compound; symmetry; system; method; phononic part of the thermal conductivity for heat flow along the crystallographic a axis [W m⁻¹ K⁻¹]; κ_L,b [W m⁻¹ K⁻¹]; phonon thermal conductivity parallel to c [W m⁻¹ K⁻¹]
InSiO3; P-31m; at 600 K; r²SCAN; 12; 12; 8.4
Al2V2O7; C2/c, #15; evaluated at temperature T = 300 K; r2SCAN+U; 4.9; 4.9; 4.5